Computed values

formula  symmetry  method  result
TiPdSi2  Pmn21  GGA-PBEsol  unit-cell volume 112.8 Å³; number of formula units Z 2
Sc4PdGa  Cm  r²SCAN  unit cell volume 253.9 Å³; number of atoms in the cell 12